Simulation summary

r2SCAN+rVV10 predicts that lithium zinc iodide (#31) has a density of 4.08 g/cm³, an energy above competing phases of 8 meV/atom and a cohesive energy of 2.59 eV/atom. HSE06@PBE predicts that Hg1 S4 Sn1 Zn1 (#82) (-3% uniaxial strain along [110]) has a calculated band gap of 2.11 eV. GGA-PBE gives triiron silicide (#221) a density of 7.13 g/cm³, an energy above competing phases of 61 meV/atom, a cohesive energy of 5.08 eV/atom and a states at Fermi level of 0.71 per eV per atom. When Fe3Si (Fm-3m) is measured, the density is 7.24 g/cm³ (X-ray). GGA-PBE predicts that La1 O8 Ta2 Y1 (#5) has a lowest optical phonon at the zone centre (negative if imaginary) of 97.11 cm⁻¹. GGA-PBE gives Al1 N6 Sc5 (#164) (remark: doubtful: it includes the strain energy of another functional's geometry) an energy of formation of -1.79 eV per atom. rev-vdW-DF2 predicts that Hg3Te2I2 (C2) has a calculated band gap of 1.47 eV. As measured, Hg3Te2I2 (monoclinic, C2/c) has a band gap of 2.1 eV. r2SCAN+rVV10 predicts that Hg1 I4 (#115) has a density of 5.44 g/cm³, an energy above competing phases of 85 meV/atom, a cohesive energy of 1.42 eV/atom and a states at Fermi level of 0.18 per eV per atom. PBEsol on HSE06 bands + spin-orbit coupling predicts that ZB gallium arsenide (-4.5% biaxial strain in the (111) plane) has an electron mobility at 300 K (mean over directions) of 206.2 cm²/(V s), an electron mobility at 300 K (in the strained plane, on average) of 146.2 cm²/(V s), an electron mobility at 300 K (normal to the strained plane) of 326.3 cm²/(V s), a hole mobility at 300 K (mean over directions) of 1123 cm²/(V s), a hole mobility at 300 K (in the strained plane, on average) of 1520 cm²/(V s) and a hole mobility at 300 K (normal to the strained plane) of 330.8 cm²/(V s). Experimentally, unstrained GaAs (F-43m) has a hole mobility of 400 cm²/(V s) (bulk). Experimentally, unstrained GaAs (zinc blende, F-43m) has an electron mobility of 0.85 m²/(V s) (298 K). r²SCAN gives Ag1 Sn2 (#225) a Drude plasma energy (mean over directions) of 8.360 eV and a resistivity times mean free path, ρλ (mean over directions) of 9.009 10⁻¹⁶ Ω m². revPBE predicts that β-cristobalite silica (#122) (remark: doubtful: it includes the strain energy of another functional's geometry) has an energy relative to the rutile structure of -245.9 meV/atom. r2SCAN+rVV10 predicts that Mg1 O6 Sb2 Ti1 (#146) has a volume of 15.0 Å³ per atom. r2SCAN+U predicts that K3 Mn2 O8 (#166) (remark: the magnetic order is undecided) has a net moment of 0.08 μB per atom. r²SCAN gives half-Heusler TiNiGe (#216) (at 12 GPa) a mean electron mass of 0.89 electron masses. rSCAN gives cubic sodium selenoantimonate (#217) a calculated smallest direct gap of 1.400 eV. r²SCAN gives PbFCl-type barium fluoroiodide a density of 5.34 g/cm³, an energy above competing phases of -65 meV/atom and a cohesive energy of 4.59 eV/atom. In the lab, BaIF (P4/nmm) shows a density of 5.45 g/cm³ (Eu-doped). r²SCAN predicts that rock-salt hafnium nitride has a resistivity at 300 K of 15.9 μΩ cm. In experiments on it, the resistivity is 33 μΩ cm (cubic, 298 K). r²SCAN predicts that TaNb2Ge (P42/mmc) has a volume of 17.0 Å³ per atom. r²SCAN predicts that Li2AgIn (F-43m) has an energy of formation of -0.31 eV per atom. r²SCAN gives NbO (Fm-3m) a largest atomic moment of 0.78 μB, a magnetisation of 0.00 T, a size of the spin polarisation at Fermi level of 0.0 % and a lead of parallel spins over the best other order of -47.6 meV per magnetic atom. r2SCAN+rVV10 predicts that Bi8 Cu1 Pt3 (#148) has an energy of formation of -0.15 eV per atom. GGA-PBEsol gives nickel monoaluminide (#166) (remark: without LO-TO splitting) a top optical phonon of 374 cm⁻¹. HSE predicts that Bi1 C2 Na1 O6 (#26) has an energy of formation of -1.51 eV per atom. r²SCAN gives B1 Mo1 Re2 (#63) a volume of 12.5 Å³ per atom. r2SCAN+rVV10 predicts that Li1 Sb2 Tl1 (#123) has a volume of 25.2 Å³ per atom. SevenNet-l3i5+D3(BJ) (machine-learned potential) gives Bi3 Br4 O4 Sb1 (#107) a shear modulus (Hill average) of 22.00 GPa, a Young's modulus (Hill average) of 55.17 GPa, a highest zone-centre vibration of the computed cell of 512.7 cm⁻¹, an energy of mixing from BiOBr and SbOBr in the P4/nmm structure of -13.98 meV/atom and a Poisson's ratio (Hill average) of 0.254. r2SCANh predicts that B1 H6 In1 K2 (#2) has a calculated band gap of 1.89 eV. GGA-PBEsol gives TiSi2O6 (C2) a highest zone-centre vibration of the computed cell of 1093 cm⁻¹ and an energy of mixing from SiO2 and TiO2 in the P3221 structure of 5.734 meV/atom. r2SCAN+rVV10 predicts that K4H2Cl (R-3m) has a least plasma energy over polarisations of 0.02 eV, a share of sunlight that a flat surface absorbs of 73 %, a plasmonic quality −ε1/ε2 at 633 nm of 0.00 and a reflectance at 633 nm of 12 %. r²SCAN predicts that H2 Pb1 Yb2 (#139) has a density of 10.16 g/cm³, an energy above competing phases of -79 meV/atom, a cohesive energy of 3.07 eV/atom and a states at Fermi level of 1.48 per eV per atom. PBEsol+DMFT at 600 K with a fixed double counting, paramagnetic predicts that Fe4 Ge4 Ti3 (#71) (double counting: fixed, kelvin: 600) has a paramagnet's gap by DMFT of 0.0 eV, a mass enhancement by DMFT of 2.6, an electronic heat capacity coefficient γ by DMFT, per formula unit of 122.8 mJ/(mol K²), a paramagnet's largest lasting local moment along one axis by DMFT of 1.1 μB and a largest instantaneous local moment along one axis by DMFT of 1.99 μB. LDA gives fluorite-type PtGa2 (-2% biaxial strain in the (110) plane) (remark: doubtful) an energy relative to the unstrained cell of 6.408 meV/atom. GGA-PBE gives Bi1 Ca1 (#194) a density of 5.85 g/cm³, an energy above competing phases of 12 meV/atom, a cohesive energy of 2.99 eV/atom and a states at Fermi level of 0.30 per eV per atom.